GGA-PBE run on SiGe (P-6m2, no. 187) finished: volume of the conventional unit cell = 88.28 Å³, number of atoms in the cell = 4
r²SCAN run on MgZnMo2N4 (R3m, no. 160) finished: volume of the conventional unit cell (hexagonal axes) = 244.8 Å³, number of formula units Z = 3
mBEEF run on MgS (P42/mnm, no. 136) finished: volume of the conventional unit cell (8 atoms) = 187.8 Å³
r²SCAN run on burpalite (Na2CaZrSi2O7F2) finished: volume of the conventional unit cell = 765.0 Å³, number of atoms in the cell = 60, volume per atom = 12.75 Å³
r²SCAN run on Sr2Mg10Cd2Sn7 (I4mm, no. 107) finished: volume of the conventional unit cell (Z = 2) = 1138 Å³
LDA run on ZnInPS (R3m, no. 160) finished: volume of the conventional unit cell (hexagonal axes, 12 atoms) = 261.2 Å³
AM05 run on LaAgSb2 (P4/nmm, no. 129) finished: volume of the conventional unit cell (Z = 2) = 204.2 Å³
GGA-PBEsol run on gamma-TaNO finished: volume of the conventional unit cell (Z = 8) = 322.2 Å³
PET-OMat-S (machine-learned potential) run on Hg2ZnSeTe2 (Imm2, no. 44) finished: volume of the conventional unit cell = 386.5 Å³, number of formula units Z = 2, volume per atom = 32.20 Å³
GGA-PBE run on CsMg4Bi3 (P4/mmm, no. 123) finished: volume of the conventional unit cell (Z = 1) = 277.5 Å³
PET-MAD-S 1.6 (machine-learned potential) run on ZnPbSi (F-43m, no. 216) finished: volume of the conventional unit cell (12 atoms) = 286.8 Å³
r²SCAN run on Ti5Ga4 (P63/mcm, no. 193) finished: volume of the conventional unit cell = 288.0 Å³, number of formula units Z = 2, volume per atom = 16.00 Å³
r²SCAN run on YTh2MnC3 (P4/mmm, no. 123) finished: volume of the conventional unit cell = 127.1 Å³, number of formula units Z = 1
MACE-MPA-0 (machine-learned potential) run on Ba2LuTaO6 (P4/mmm, no. 123) finished: volume of the conventional unit cell = 152.0 Å³, number of atoms in the cell = 10, volume per atom = 15.20 Å³
MS0 run on W3Ag (Pm-3m, no. 221) finished: volume of the conventional unit cell (Z = 1) = 62.39 Å³
HSE06 run on IrGa (Pnma, no. 62) finished: volume of the conventional unit cell (8 atoms) = 118.4 Å³